DFT results

W<sub>2</sub>Nb (Cmcm)
functional: MACE-MPA-0 (machine-learned potential)
frequency of the lowest Γ-point optical mode (negative values denote imaginary frequencies): 121.1 cm-1

La<sub>3</sub>Mn<sub>2</sub>Sb<sub>3</sub>O<sub>14</sub> (R-3m), neutral vacancy on the manganese sublattice (VMn), lattice site 3a (0 0 0), μ_Mn at the Mn-rich limit
functional: r²SCAN+U
variation of the total magnetic moment: 3 Bohr magnetons

UO<sub>2</sub> (Fm-3m)
functional: HSE06+D3
theoretical direct gap E<sub>g</sub>^dir: 2.39 eV
expt.: band gap = 2.0 eV (fluorite)

MnRh<sub>2</sub>Ga (Fm-3m)
functional: PBEsol+DMFT
max. long-lived d moment (PM state): 3.896 Bohr magnetons
largest equal-time local magnetic moment of any d shell: 4.014 Bohr magnetons

SbGaO3 (Cm)
functional: DSH
theoretical E<sub>g</sub>: 4.52 eV

Y4CuZn3 (P4/mmm)
functional: DFT (r2SCAN)
optical dielectric constant (real part, 633 nm): 1.0
Im(ε) at 633 nm: 15

CdHg<sub>3</sub>Te<sub>4</sub> (Amm2)
functional: LDA (VWN)
remark: doubtful: it includes the strain energy of another functional's geometry
mixing energy relative to CdTe and HgTe in the P42/mnm structure: 3.120 meV per atom

Cd3Hg4SSe6 (Cm)
functional: hybrid DFT (HSE06)
theoretical E<sub>g</sub>: 0.52 eV

cubic Si(110) contacted by rhombohedral Y<sub>2</sub>C(0001)
functional: r²SCAN+rVV10 with HSE06 band edges
remark: this method failed a lab check: a barrier's change between two metals on one substrate
n-type Schottky barrier: 0.78 eV
p-type Schottky barrier: 0.34 eV

BaSrAg2P2 (P-3m1)
functional: r²SCAN+rVV10
E<sub>form</sub>: -0.89 eV/atom

Sc<sub>4</sub>GeTe<sub>3</sub> (P2/c)
functional: DFT (r2SCAN)
average interband ε<sub>2</sub> from 800 to 2500 nm: 10.2
mean absorption cross section per unit volume of a small sphere in water at wavelengths from 700 to 1350 nm: 8.9 μm² per μm³
mean absorption cross section per unit volume of a small sphere in water at wavelengths from 400 to 700 nm: 13.6 μm² per μm³

Zr<sub>2</sub>GeN (P6<sub>3</sub>/mmc)
functional: DFT (r2SCAN)
rigidity modulus: 78 GPa
Young modulus: 203 GPa

Ag<sub>2</sub>HgSiSe<sub>4</sub> (I-42m)
functional: DFT (r2SCAN)
E<sub>form</sub>: -0.31 eV/atom

BaTaO<sub>2</sub>N (P4/mmm), free holes
functional: r²SCAN + SOC
remark: The undoped crystal's own electrons and holes change the coefficient by 10 μV/K or more up to 10¹⁹ per cm³ at 900 K, and the second set's often at heavier doping and lower temperature too. Those values hang on the gap, and on giving electrons and holes the same relaxation time. r2SCAN usually makes a gap too narrow. HSE06 gives these bands a gap of 1.43 eV
peak thermoelectric power factor per relaxation time at 300 K: 27 ×10¹⁰ W/(m K² s)
peak thermoelectric power factor per relaxation time at 600 K: 82 ×10¹⁰ W/(m K² s)
peak thermoelectric power factor per relaxation time at 900 K: 130 ×10¹⁰ W/(m K² s)

BiBO<sub>3</sub> (P2<sub>1</sub>/c), vacancy on the oxygen sublattice (VO), Wyckoff position 4e (0.26, 0.02, 0.36), at the chemical potential limit most favorable to the defect
functional: r²SCAN with HSE06 band edges
remark: further charges may be stable
defect formation enthalpy with the Fermi energy at midgap: 1.70 eV

Zn4InGaO7 (P63/mmc), +2.4% biaxial strain in the (0001) plane, other dimensions held
functional: hybrid DFT (HSE06)
theoretical E<sub>g</sub>: 2.64 eV
expt.: Zn4InGaO7 (amorphous): optical gap = 2.85 eV (298 K, nominal target composition, film Zn content differs, Tauc plot)

Ta2WS6 (C2/m)
functional: r²SCAN+rVV10
K<sub>0</sub>: 47 GPa

Ti2SiGeO8 (I-4m2), on the lattice of Zr2SiGeO8
functional: SCAN+rVV10
effective mass of electrons: 4.36 m_e

amorphous Zr76Y24 oxide
functional: r²SCAN with HSE06's shift
remark: a learned potential made the glass
theoretical Tauc bandgap E<sub>g</sub>: 5.190 eV
index of refraction (n) for 633 nm light: 2.122

ZrRuI<sub>6</sub> (P31m), evaluated at temperature T = 300 K
functional: r²SCAN+rVV10
intragrain lattice thermal conductivity along a for a grain size of 100 nm: 0.40 W/(m·K)
lattice thermal conductivity along the b axis within a single 100 nm grain: 0.40 W/(m·K)
κ<sub>L</sub> along c in a single 100 nm grain: 2.5 W/(m·K)

Si<sub>2</sub>H<sub>7</sub>NS (Cc), biaxial ε<sub>∥</sub> = -0.75%, (001) plane
functional: TASK
remark: doubtful: the cells may differ in a second way, such as a distortion that only some of them made, so their differences needn't come from the stated change
harmonic average of the effective mass of holes over crystal directions: 1.548 m_e

LaNiPO (P4/nmm), spin-orbit: if heavy
functional: DFT (r2SCAN)
line resistivity at 8 nm linewidth and 300 K (square cross-section, r2SCAN with any spin-orbit coupling correction): 51.5 uOhm cm

InSnBi (Fddd)
functional: DFT-PBEsol
E<sub>form</sub>: 0.04 eV/atom

BaTa<sub>2</sub>O<sub>6</sub> (C2/m)
functional: DFT (r2SCAN)
V/N: 15.7 A^3/atom